Calculated properties

HoO(OH) [Pmn21, No. 31] / a learned potential, harmonic, on a structure that the potential relaxed and DFT didn't / first phononic band gap edge ratio from a machine-learned interatomic potential (upper/lower, 1 when there is no gap): 1.17 / EZP (ML potential): 120.7 meV/atom / vibrational entropy at 298 K from a machine-learning potential: 72.0 J/(mol K)
Li2CaMg3 [P6/mmm], element: Ca / PET-MAD, harmonic (on a structure that the potential relaxed and DFT didn't) / first phononic band gap edge ratio from a machine-learned interatomic potential (upper/lower, 1 when there is no gap): 1.2 / EZP (ML potential): 35.5 meV/atom / vibrational entropy at 298 K from a machine-learning potential: 189.0 J/(mol K) / harmonic vibrational heat capacity at T = 298 K using a machine-learning force field (MLFF): 137.4 J/(mol K) / Ca-projected average phonon frequency ⟨ω⟩ (ML potential): 106 1/cm / one-dimensional root-mean-square displacement of calcium at 298 K (MLIP): 0.148 Å
Na2NiF4 [Cmmm] / PET-OMat, harmonic (on a structure that the potential relaxed and DFT didn't) / first phononic band gap edge ratio from a machine-learned interatomic potential (upper/lower, 1 when there is no gap): 1 / EZP (ML potential): 45.1 meV/atom / vibrational entropy at 298 K from a machine-learning potential: 174.3 J/(mol K) / harmonic vibrational heat capacity at T = 298 K using a machine-learning force field (MLFF): 154.0 J/(mol K)
Cs2Ti3O7 [P-421m, No. 113] / a learned potential, harmonic, on a structure that the potential relaxed and DFT didn't / first phononic band gap edge ratio from a machine-learned interatomic potential (upper/lower, 1 when there is no gap): 1.35 / EZP (ML potential): 63.1 meV/atom / vibrational entropy at 298 K from a machine-learning potential: 308 J/(mol K)